First-principles data

According to r2SCAN+rVV10, Ca6Te5 (C2/m) (at 300 K) has a κ_lat of 4.5 W/m-K, an isotopically pure lattice thermal conductivity of 4.7 W/m-K, a phonon thermal conductivity for a grain size of 100 nm of 2.7 W/m-K, a lattice thermal diffusivity of 3.8 mm²/s, an isochoric heat capacity per unit volume of 1.19 MJ/(m³ K) and an anharmonic phonon linewidth as a percentage of phonon frequency (weighted by heat capacity) of 1.3.
At the r2SCAN level, Ca2YZn4Ge4 (Immm) shows a mean Ca Bader volume of 14.2 Å³, a mean Y Bader volume of 17.1 Å³, a mean Zn Bader volume of 18.1 Å³ and a mean Ge Bader volume of 25.2 Å³.
At the r2SCAN level, a neutral K vacancy (site 2 of 2) in K2NaSbO4 (I-4) (32-atom cell) shows a computed largest gap near EF of 3.334 eV and a computed energy of the lowest unoccupied state relative to the highest occupied state of 0.000 eV.
At the r2SCAN+rVV10 level, orthorhombic SrCaMgAs2 (#36) shows an a-axis electron effective mass of 0.17 m_0, an electron effective mass along c of 0.75 m_0 and a conduction-band effective mass along b of 0.91 m_0.
At the r2SCAN+rVV10 level, orthorhombic Sc3SbTe2 (#71) shows a bulk modulus B0 of 69 GPa.
At the r2SCAN level, orthorhombic TaNb12Al3 (#47) shows a nearest-neighbour spacing d(Nb–Nb) of 2.50 Å, a minimum niobium–aluminum bond distance d_min of 2.88 Å and a minimum tantalum–niobium bond distance d_min of 2.91 Å.
According to r2SCAN, Na4Sc3NpS8 (R-3m) has a mean Na Bader volume of 9.2 Å³, a mean Sc Bader volume of 10.4 Å³, a mean Np Bader volume of 19.8 Å³ and a mean S Bader volume of 31.3 Å³.
At the optPBE-vdW level, an As dopant on a Sn site (9-fold site) in monoclinic Ca2NiSn2 (#12) (substituted fraction x = 1/12) (remark: doubtful: it includes the strain energy of another functional's geometry) shows a ΔE_sub of -0.90 eV.
According to PBEsol, tetragonal CrMoN2 (#123) (at 3 GPa) has an a of 2.971 Å, a cell length c of 4.166 Å, a crystallographic density Dx of 7.944 g/cm3, a mean distance to the closest neighbouring atom of 2.083 Å, a shortest bond length from Mo to its first coordination sphere of 2.083 Å and a largest Mo–ligand distance in the first coordination shell of 2.101 Å.
According to r2SCAN+rVV10, tetragonal indium bismuthide (001) deposited on cubic LaMg(111), coincidence cell 3 has a work of separation of 2.20 J m-2, a shortest nearest-neighbour distance across the interface of 3.09 Å and a contact potential difference Φ(film) − Φ(substrate) of 1.85 eV.
According to r2SCAN, a Ga dopant on an In site complexed with a Si dopant on an In site in cubic indium(III) oxide has an association energy for Ga(In)^{×} + Si(In)^{•} → (Ga(In)-Si(In))^{•} (positive = bound) of 0.07 eV.
According to r2SCAN+U, BaFe(SO4)2 (P-1) has a bulk modulus B0 of 42 GPa.
According to r2SCAN, F on O's site next to Y on Sn's site in alpha-SnO (P4/nmm) (remark: F_O–Y_Sn(+2) has rearranged away from the named sites) has an association energy for F(O)^{•} + Y(Sn)^{•} → (F(O)-Y(Sn))^{••} (positive = bound) of 0.11 eV.
According to r2SCAN shifted to the HSE06 gap, monoclinic RbNaAgF6 (#5) has a principal refractive index at 589 nm (axis inclined 33° to c) of 1.66, a refractive index for 589 nm light polarised parallel to the b-axis of 1.69 and an index of refraction at 589 nm along a principal axis tilted 32° from a of 1.77.
At the r2SCAN level, orthorhombic BaMg5Cu2 (#71) shows an unsigned quadrupole coupling constant (QCC) of Cu of 4.65 MHz and a highest pure quadrupole resonance frequency of copper of 2.36 MHz.
According to r2SCAN, tetragonal YNiGa3Ge (#107) has an unscreened plasma frequency of 4.46 eV, an rms band velocity at the Fermi level of 6.15 ×10⁵ m/s, a ρ·λ of 16.2 ×10⁻¹⁶ Ω m², a minimum plasma frequency of 2.87 eV, a maximum plasma frequency of 5.07 eV and a product of resistivity and electron mean free path along the most favourable axis of 12.8 ×10⁻¹⁶ Ω m².